crystal & space group & functional & heat of formation [eV/atom] \\
\hline
PaCa$_2$N$_3$ & Immm, no. 71 & DFT (r2SCAN) & -1.66 \\
TcCdBi$_2$O$_6$ & R3, no. 146 & DFT (r2SCAN) & -1.37 \\
Na2PdH4 & I4/mmm & hybrid DFT (HSE06) & -0.33 \\
ordered ZrGa$_{0.75}$Al$_{0.25}$ & Pmm2, no. 25 & DFT-PBEsol & -0.62 \\
Al$_3$Co$_2$Mg & P4/mmm, no. 123 & MACE-MPA-0 (machine-learned potential) & -0.38 \\
ordered Mg$_{0.5}$Zn$_{0.5}$O & Pmc2$_1$, no. 26 & hybrid DFT (HSE06) & -2.13 \\
RbGeVI$_6$ & P312, no. 149 & r2SCAN+U+rVV10 & -0.70 \\
MgSrSb & I4/mmm, no. 139 & DFT (r2SCAN) & -0.87 \\